Crystal  Space group  System  Method  Remark  Mean lattice thermal conductivity in r2SCAN+U at 300 K [W/(m K)]  Lattice thermal conductivity in its worst direction at 300 K by the Boltzmann equation in r2SCAN+U [W/(m K)]  Ratio of the best direction's lattice thermal conductivity to the worst's at 300 K by the Boltzmann equation in r2SCAN+U
SrNi7Al6O18  P-1  temperature: 300  Boltzmann equation in r2SCAN+U  without scattering by spins  4.45  3.87  1.37